Calculated properties

| Compound | Symmetry | Theory | net magnetization [μ_B/atom] |
|---|---|---|---|
| SrSbIF5 | P2_1/c | r2SCAN+rVV10 | 0.00 |
| NiMgGe | Pnma | r²SCAN | 0.00 |
| LiBe2(BO3)F2 | P1 | r2SCAN+rVV10 | 0.00 |
| Ta4VN5 | P-6m2 | r²SCAN | 0.00 |
| ZnS3 | Fdd2 | r²SCAN | 0.00 |
| V2HfS4 | C2/m | r²SCAN | 0.00 |
| GeBrCl | Pmm2 | optB86b-vdW | 0.00 |
| Sr6N3H2Br | P-3m1 | r2SCANh | 0.00 |